At the r²SCAN level, InHf₃O in #221 shows a formation energy of -1.01 eV atom⁻¹.
According to r²SCAN+rVV10, SnN₂H₆F₄ in #14 has a valence-band separation Ev1 − Ev2 of 0.00 eV.
At the r²SCAN, for its lowest face level, CuPd₃Ba₄ in #25 shows a surface formation energy per unit area of 0.30 J m-2 and a work function Φ of 2.00 eV.
According to r²SCAN+rVV10, BiNaTeS in #160 has an effective mass of electrons in the (001) plane of 0.15 m0 and an electron mass parallel to the c-axis of 1.4 m0.
According to r²SCAN, Co_{Ru} in RuLa₂LiO₆ in #12 (1 of 4 replaced) (remark: not the ground state) has a substitution energy E_sub of 1.19 eV.
At the PBEsol+DMFT level, TlRhS2 in R3m shows a calculated band-gap energy of 0.29 eV.
According to r²SCAN shifted to the HSE06 gap, Sr2La6Cu3IrO16 in C2/m has a n(589 nm) for E ⊥ bc of 2.23, a c-axis refractive index at 589 nm of 2.89 and a refractive index nb at 589 nm of 2.93.
According to HSE06, Ba3Sc2O5Te in P4/mmm has a calculated band-gap energy of 2.73 eV.
At the r²SCAN+rVV10 level, Sc₂SbTe in #123 shows a cell volume per atom of 25.1 A^3/atom.
At the r²SCAN+SOC level, ScPSe₄ in #2 (remark: The undoped crystal's own electrons and holes change the coefficient by 10 μV/K or more up to 10¹⁸ per cm³ at 900 K, and the second set's often at heavier doping and lower temperature too. Those values hang on the gap, and on giving electrons and holes the same relaxation time. r2SCAN usually makes a gap too narrow. HSE06 gives these bands a gap of 1.72 eV) shows a ratio of electrical conductivity to relaxation time at 600 K without doping of 9.4e-05 ×10¹⁸ per Ω m s and a ratio of electrical conductivity to relaxation time at 900 K without doping of 0.0071 ×10¹⁸ per Ω m s.
At the r²SCAN level, IrMgLaO₆ in #149 shows a CIE 1976 lightness of 68, a CIELAB a* (+ red, − green) of -9, a b* value of 1 and a C*ab of 9.
According to r²SCAN, Sn₂PdSr in #63 has a bulk modulus K of 62 GPa.
At the LDA level, P₂Te₅ in #43 shows a cell volume per atom of 35.1 A^3/atom.
At the r²SCAN level, AgLaO₃ in #57 shows a valence-band separation Ev1 − Ev2 of 0.00 eV.
According to r²SCAN, Sn₂ZnY in #123 has a DOS(EF) of 0.47 per eV per atom.
According to r²SCAN, Ga₂ZnLa₂ in #12 has a stiffness coefficient c46 of 0.6 GPa.
According to PBEsol, WCu4 in C2/m has a cell volume per atom of 12.6 A^3/atom.
At the r²SCAN with HSE06 band edges level, Mg on Y's site in YBiO4 in P2/c (in equilibrium with the phases into which the crystal would decompose) (remark: further charges may be stable) shows a charge-state +3 formation energy (EF at the VB maximum) of -1.06 eV, a charge-state +2 formation energy (EF at the VB maximum) of -0.01 eV, a charge-state +1 formation energy (EF at the VB maximum) of 1.12 eV, a charge-state 0 formation energy (EF at the VB maximum) of 2.57 eV and a charge-state -1 formation energy (EF at the VB maximum) of 3.32 eV.
At the PBE level, α-manganese molybdate shows a site-resolved spin magnetic moment of Mn of 3.96 Bohr magnetons.
According to HSE06, Y2SbO2 in I4/mmm (on the lattice of Y2BiO2) has an average DOS within approximately ±0.2 eV of the Fermi level of 0.112 states/eV per atom.
At the r²SCAN level, Ga₂Pt₂MnTi in #164 shows a m(Ti) of -0.87 Bohr magnetons, a m(Mn) of 3.81 Bohr magnetons, a m(Pt) of 0.04 Bohr magnetons and a m(Ga) of -0.04 Bohr magnetons.
At the r²SCAN level, Er3Ru2Ge3 in Cmcm shows a per-atom electron population of the occupied Er(5d) states of 2.0, an occupied Er 5d band centre relative to EF of -2.37 eV, a per-atom electron population of the occupied Ru(4d) states of 7.5, an occupied Ru 4d band centre relative to EF of -2.22 eV, a per-atom electron population of the occupied Ge(4s) states of 1.3 and an occupied Ge 4s band centre relative to EF of -9.02 eV.
At the r²SCAN+rVV10 level, C₂₄H₂₄O₁₈Yb₂ in #2 shows a Pugh's ductility index (B/G) of 3.17, a speed of longitudinal sound waves of 4.17 km s⁻¹, a vt of 1.97 km s⁻¹, a Debye sound velocity vD of 2.21 km s⁻¹, a Debye temperature θD of 309 K and a minimum lattice thermal conductivity of 0.99 W/m-K.
At the HSE06 level, Cl_{O} in wolframite-type gallium tantalate (4g site at (0.23, 0.11, 0.92)) (remark: further charges may be stable) shows a (+1/-1) charge transition level above the VBM of 4.40 eV and a (+1/-1) charge transition level below the CBM of 0.78 eV.